Simulation summary

## CaMg4ZnP4 in Pm
r²SCAN+rVV10 results
unit-cell volume (10 atoms): 196.6 Å³
volume per atom: 19.66 Å³

## Sc4Se3Te3 in C2
PBEsol results
cell volume V: 503.3 Å³
number of atoms in the cell: 20

## Cd$_3$MgSe$_2$Te$_2$ in No. 156
PBEsol results
cell volume V: 247.5 Å³
number of formula units Z: 1

## Ga$_4$PSb$_3$ in No. 215
PBEsol results
unit cell volume (8 atoms): 209.8 Å³